{"compound": "WTaSe2Te2", "space_group": "No. 187", "method": "rev-vdW-DF2", "unit cell volume (Z = 1) [Å³]": 141.9}
{"compound": "Bi2ScO4F", "space_group": "No. 123", "method": "r2SCAN", "unit cell volume (8 atoms) [Å³]": 115.1}
{"compound": "calcium scandium gold germanide CaScAu2Ge2", "space_group": "No. 164", "method": "MACE-MPA-0 (machine-learned potential)", "unit cell volume (Z = 1) [Å³]": 122.4}
{"compound": "yttrium molybdenum platinum phosphide Y15MoPt16P16", "space_group": "No. 42", "method": "r2SCAN", "unit cell volume [Å³]": 3604, "number of atoms in the cell": 192}
{"compound": "zinc indium sulfide ZnIn2S4", "space_group": "No. 82", "method": "HSE06", "unit cell volume [Å³]": 343.6, "number of formula units Z": 2}
{"compound": "MoFe2Ni5", "space_group": "I4/mmm", "method": "PET-OMat-S (machine-learned potential)", "unit cell volume [Å³]": 185.0, "number of formula units Z": 2, "volume per atom [Å³]": 11.56}
{"compound": "Zr2TiSiO8", "space_group": "No. 21", "method": "PET-OMAD-S (machine-learned potential)", "unit cell volume (Z = 2) [Å³]": 287.8}
{"compound": "alpha-NaCoO2", "method": "PBEsol", "unit cell volume (hexagonal axes) [Å³]": 111.3, "number of formula units Z": 3}